r²SCAN shifted to the HSE06 gap+SOC predicts that Cl8 Mg1 Pb3 [R3̄m, #166] has an ordinary refractive index at 589 nm of 2.12 and a refractive index nc at 589 nm of 1.98. r²SCAN+rVV10 shifted to the HSE06 gap gives C₁₅H₁₂O₂S [P1̄, #2] a refractive index at 589 nm at 48° to the c axis of 1.63, a RI at 589 nm (vibration direction 36° from b) of 1.95 and a 589 nm refractive index along an indicatrix axis inclined at 45° to a of 2.24. When Ta2O5 (phase not stated) is measured, the refractive index is 2.24 (single crystal, at 514.5 nm) and the refractive index is 2.28 (at 400 nm). r²SCAN shifted to the HSE06 gap predicts that Ta2O5 [Pmmn] has an index of refraction along a at a wavelength of 589 nm of 2.03, a refractive index at 589 nm for light polarized along b of 2.05 and a refractive index nc at 589 nm of 2.32. r²SCAN shifted to the HSE06 gap predicts that Ag2 Ce1 F8 Zn1 [P1̄, #2] has a RI at 589 nm (vibration direction 42° from b) of 2.33, a 589 nm refractive index along an indicatrix axis inclined at 18° to a of 2.05 and a refractive index at 589 nm at 44° to the c axis of 2.68. r²SCAN shifted to the HSE06 gap predicts that K2 O12 P4 Yb1 [I4̄, #82] has an ordinary refractive index at 589 nm of 1.61 and a refractive index nc at 589 nm of 1.64. r²SCAN+rVV10 shifted to the HSE06 gap predicts that CaCm₂Te₄ [P2/m, #10] has a refractive index at 589 nm at 32° to the c axis of 3.24, a refractive index at 589 nm for light polarized along b of 3.54 and a 589 nm refractive index along an indicatrix axis inclined at 14° to a of 3.77. r²SCAN+U shifted to the HSE06 gap predicts that Bi2 Fe1 O6 Y1 [R3, #146] has an ordinary refractive index at 589 nm of 2.42 and a refractive index nc at 589 nm of 2.33. r²SCAN+rVV10 shifted to the HSE06 gap predicts that Br2 Ca1 I2 K2 [Immm, #71] has an index of refraction along a at a wavelength of 589 nm of 1.81, a refractive index at 589 nm for light polarized along b of 1.82 and a refractive index nc at 589 nm of 1.87. r²SCAN+rVV10 shifted to the HSE06 gap gives BiUS4 [P2/m] an index of refraction along a at a wavelength of 589 nm of 2.57, a refractive index at 589 nm for light polarized along b of 3.09 and a refractive index nc at 589 nm of 3.22. r²SCAN shifted to the HSE06 gap predicts that Ca1 Ge1 P2 [C2/c, #15] has a refractive index n for 589 nm light polarised normal to (001) of 3.45, an index of refraction along a at a wavelength of 589 nm of 3.85 and a refractive index at 589 nm for light polarized along b of 3.86. r²SCAN+rVV10 shifted to the HSE06 gap predicts that C₁₆H₁₈N₄Na₂O₁₂V₂ [P1̄, #2] has a 589 nm refractive index along an indicatrix axis inclined at 32° to a of 1.75, a refractive index n for 589 nm light polarised almost normal to the a–b plane of 1.97 and a RI at 589 nm (vibration direction 22° from b) of 2.81. r²SCAN+rVV10 shifted to the HSE06 gap predicts that C₉H₅NO₃ [Pbcn, #60] has an index of refraction along a at a wavelength of 589 nm of 1.83, a refractive index at 589 nm for light polarized along b of 2.28 and a refractive index nc at 589 nm of 1.71. r²SCAN shifted to the HSE06 gap gives Al1 H2 Na1 [Pm, #6] a 589 nm refractive index along an indicatrix axis inclined at 10° to a of 2.18, a refractive index at 589 nm at 33° to the c axis of 2.23 and a refractive index at 589 nm for light polarized along b of 6.26. r²SCAN shifted to the HSE06 gap predicts that Ca2 O7 S2 [P1̄, #2] has a 589 nm refractive index along an indicatrix axis inclined at 49° to a of 1.65, a refractive index at 589 nm at 42° to the c axis of 1.70 and a 589 nm refractive index along an indicatrix axis inclined at 43° to a of 1.73. r²SCAN shifted to the HSE06 gap predicts that Cs2Zn3O4 [Ibam] has an index of refraction along a at a wavelength of 589 nm of 1.93, a refractive index at 589 nm for light polarized along b of 1.91 and a refractive index nc at 589 nm of 1.89. r²SCAN shifted to the HSE06 gap predicts that Ga1 O12 Tc3 [R3c, #161] has an ordinary refractive index at 589 nm of 2.02 and a refractive index nc at 589 nm of 1.97. r²SCAN+rVV10 shifted to the HSE06 gap predicts that Se2 Sn1 Sr1 [Pmn2₁, #31] has an index of refraction along a at a wavelength of 589 nm of 4.32, a refractive index at 589 nm for light polarized along b of 3.34 and a refractive index nc at 589 nm of 4.29. r²SCAN shifted to the HSE06 gap predicts that RbLiN2H4S2O6 [P-1] has a 589 nm refractive index along an indicatrix axis inclined at 47° to a of 1.54, a refractive index at 589 nm at 15° to the c axis of 1.56 and a 589 nm refractive index along an indicatrix axis inclined at 44° to a of 1.56. r²SCAN+rVV10 shifted to the HSE06 gap predicts that C₁₀H₁₀O₆ [C2/c, #15] has a refractive index at 589 nm at 29° to the c axis of 1.51, a refractive index at 589 nm for light polarized along b of 1.97 and a 589 nm refractive index along an indicatrix axis inclined at 30° to a of 2.03. r²SCAN shifted to the HSE06 gap predicts that C2 Cs2 O6 Pt1 [C2/m, #12] has a refractive index at 589 nm at 15° to the c axis of 1.63, a 589 nm refractive index along an indicatrix axis inclined at 12° to a of 1.72 and a refractive index at 589 nm for light polarized along b of 1.80. r²SCAN+U shifted to the HSE06 gap gives Bi4 Mn3 O12 Sc1 [C2, #5] a refractive index at 589 nm for light polarized along b of 2.63, a refractive index n for 589 nm light polarised normal to (001) of 2.67 and an index of refraction along a at a wavelength of 589 nm of 2.77. r²SCAN+rVV10 shifted to the HSE06 gap predicts that K1 Mn1 Se3 Y1 [Cmcm, #63] has an index of refraction along a at a wavelength of 589 nm of 2.51, a refractive index at 589 nm for light polarized along b of 2.29 and a refractive index nc at 589 nm of 2.55. r²SCAN+rVV10 shifted to the HSE06 gap gives Se4 Te2 W3 [P3m1, #156] an ordinary refractive index at 589 nm of 4.52 and a refractive index nc at 589 nm of 3.38. r²SCAN shifted to the HSE06 gap gives SrSi(AsO4)2 [C2/m] a 589 nm refractive index along an indicatrix axis inclined at 5° to a of 1.72, a refractive index at 589 nm for light polarized along b of 1.73 and a refractive index n for 589 nm light polarised almost normal to the a–b plane of 1.77.